{"compound": "monolayer GeS on Nb(100)", "method": "r²SCAN+rVV10 with HSE06 band edges", "remark": "the sheet didn't stay whole; this method failed a lab check: a barrier's change between two contacts, against spectra", "electron Schottky barrier [eV]": 0.847, "hole Schottky barrier [eV]": 1.55}